Q: What does MS1 give for Rb2TlGaSe6 (Cm)?
A: The conventional cell volume is 629.6 Å³, the number of formula units Z is 2 and the volume per atom is 31.48 Å³.

Q: What does rev-vdW-DF2 give for YSn2 (Cmcm)?
A: The conventional cell volume is 312.1 Å³ and the number of atoms in the cell is 12.

Task: estimate the DFT-LDA result for germanium monotelluride (F-43m).
Answer: conventional cell volume 285.9 Å³ and number of atoms in the cell 8

Q: What does HSE06+D3 give for As2Se2S (C2/m)?
A: The conventional cell volume (Z = 4) is 436.0 Å³.

Q: What does AM05 give for vanadium disilicide (Fddd)?
A: The conventional cell volume (24 atoms) is 297.8 Å³.

Task: estimate the r²SCAN result for Zr3AlC2 MAX phase.
Answer: conventional cell volume 192.1 Å³ and number of atoms in the cell 12

Q: What does LAK give for Fe6PbSi (R-3m) (remark: doubtful)?
A: The conventional cell volume (hexagonal axes) is 340.0 Å³ and the number of formula units Z is 3.

Q: What does r²SCAN give for Au3Al (Immm)?
A: The conventional cell volume is 135.0 Å³ and the number of formula units Z is 2.

Q: What does r²SCAN give for TiV2Fe (Immm)?
A: The conventional cell volume (8 atoms) is 103.9 Å³.

Task: estimate the r²SCAN+rVV10 result for Cu5TeS4 (I-4m2).
Answer: conventional cell volume (20 atoms) 366.4 Å³ and volume per atom 18.32 Å³

Q: What does GGA-PBEsol give for LiMgP (R-3m)?
A: The conventional cell volume (hexagonal axes, Z = 6) is 322.7 Å³.

Q: What does PBE+U give for Sr6Mn2Rh3O15 (R32)?
A: The conventional cell volume (hexagonal axes) is 1070 Å³, the number of atoms in the cell is 78 and the volume per atom is 13.72 Å³.

Q: What does PET-OMAD-S (machine-learned potential) give for Pb2SiC (R3m)?
A: The conventional cell volume (hexagonal axes, 24 atoms) is 505.7 Å³.

Q: What does SevenNet-0 (machine-learned potential) give for ordered Sc0.875Al0.125N (C2/m)?
A: The conventional cell volume (32 atoms) is 354.9 Å³ and the volume per atom is 11.09 Å³.

Q: What does optB86b-vdW give for chalcopyrite-type zinc silicon phosphide?
A: The conventional cell volume is 305.0 Å³ and the number of formula units Z is 4.

Q: What does PET-MAD-S 1.6+D3(BJ) (machine-learned potential) give for Cd4Pb2S5Te (P3m1)?
A: The conventional cell volume is 349.6 Å³ and the number of atoms in the cell is 12.

Task: estimate the PET-OMAD-S (machine-learned potential) result for half-Heusler MgPtSb.
Answer: conventional cell volume 247.1 Å³ and number of formula units Z 4

Task: estimate the GAM result for Li2TlPO4 (I-42m).
Answer: conventional cell volume 212.8 Å³ and number of atoms in the cell 16

Q: What does HSE give for CaCuNiGa2 (I-4m2)?
A: The conventional cell volume is 176.7 Å³ and the number of formula units Z is 2.

Task: estimate the SevenNet-0 (machine-learned potential) result for AgCuTl2Cl6 (I4/mmm).
Answer: conventional cell volume (Z = 2) 528.8 Å³

Task: estimate the r²SCAN result for Cs2CuNbTe4 (Fddd).
Answer: conventional cell volume 2601 Å³ and number of formula units Z 8

Task: estimate the r²SCAN result for YTi4N5 (C2/m).
Answer: conventional cell volume (Z = 4) 417.6 Å³

Q: What does r²SCAN give for Ti4C3O (R-3m)?
A: The conventional cell volume (hexagonal axes) is 242.6 Å³, the number of formula units Z is 3 and the volume per atom is 10.11 Å³.

Q: What does GGA-PBEsol give for indium(III) nitride?
A: The conventional cell volume (Z = 2) is 62.00 Å³ and the volume per atom is 15.50 Å³.

Q: What does mBEEF give for GeSc2Se2Te2 (R-3m)?
A: The conventional cell volume (hexagonal axes) is 657.5 Å³ and the number of atoms in the cell is 21.

Q: What does GGA-PBEsol give for β-nickel monoaluminide?
A: The conventional cell volume is 23.44 Å³ and the number of atoms in the cell is 2.

Task: estimate the GGA-PBEsol result for CsLiTa2O6 (Fm-3m).
Answer: conventional cell volume 518.8 Å³ and number of formula units Z 4

Task: estimate the PET-MAD-S 1.6 (machine-learned potential) result for SrZn2InGa (I4mm).
Answer: conventional cell volume 220.4 Å³ and number of atoms in the cell 10

Q: What does r²SCAN give for Na2CuN (P4/mmm)?
A: The conventional cell volume (Z = 1) is 83.49 Å³.

Task: estimate the r²SCAN+U+rVV10 result for WTeO6 (R-3).
Answer: conventional cell volume (hexagonal axes) 284.4 Å³ and number of formula units Z 3

Q: What does GGA-PBEsol give for PuCo2 (Fd-3m) (remark: doubtful)?
A: The conventional cell volume is 331.4 Å³, the number of formula units Z is 8 and the volume per atom is 13.81 Å³.

Task: estimate the r²SCAN+rVV10 result for Rb2ThI6 (Fm-3m).
Answer: conventional cell volume 1670 Å³ and number of atoms in the cell 36